DFT results

W2MoSiC4 in P3m1, #156 (P3m1 order with 30% unlike pairs) was studied in OFR2 (remark: doubtful: it includes the strain energy of another functional's geometry), where its ΔHf equals 0.33 eV per atom.

Within HSE06+D3(BJ), C3H6NSb in C2/c, #15 is found to have a calculated E_gap of 4.50 eV.